Ba7Nb(BO3)6 (R-3, rhombohedral), (3-2-12) facet, O-terminated, with 2 O beneath, from the bulk band edges; r2SCAN; surface ionization energy: 2.74 eV
Ca2AlSbO6 (P21/c, monoclinic), (010) facet, terminated by 2 O, with Ca beneath, from the bulk band edges; HSE06; surface ionization energy: 7.95 eV